Simulation summary

Q: What does r2SCAN+rVV10 give for rhombohedral ScAlN2 in R-3m?
A: The crystallographic density Dx is 4.25 g/cm^3, the ΔE vs. competing phases is 170 meV/atom and the atomization energy per atom is 6.19 eV atom⁻¹.

Q: What does r2SCAN give for KRb2TlCl6 in R-3?
A: The crystallographic density Dx is 3.174 g/cm^3, the nearest-neighbor distance averaged over all atoms is 2.791 Å, the unit-cell parameter a is 7.938 Å, the lattice parameter c is 18.03 Å and the average of the 6 shortest interatomic distances from the K site is 3.048 Å.